Computed values

PBEsol gives scandium indium aluminum nitride (ScIn₂AlN₄) in P2/m a unit cell volume of 89.67 Å³ and a number of formula units Z of 1.
r²SCAN predicts that magnesium copper zinc selenide (MgCuZn₂Se₄) in I4̄2m has a unit cell volume of 368.0 Å³ and a number of formula units Z of 2.